Compound & Case & Method & Remark & Electron Schottky barrier height shift, doped minus undoped [eV] \\
\hline
interfacial Cl interstitial, TiGe$_{2}$(010) on Ge(001) & 1.24×10¹⁴ atoms/cm² & DFT-HSE06 & another sort of site lies lower; an idealized interface; the same calculation in r2SCAN failed its lab check & -0.05 \\